{"compound": "B2 CaCd", "space_group": "Pm-3m, No. 221", "method": "hybrid DFT (HSE06)", "remark": "doubtful: it includes the strain energy of another functional's geometry", "E − E(Pnma) [meV/atom]": -26.47}